B33 TiNi [Cmcm] by r2SCAN => work of adhesion to Cu(001) by r2SCAN 2.92 J/m², energy of the interface with Cu(001) by r2SCAN 1.14 J/m², wetting ratio with Cu(001) by r2SCAN 0.837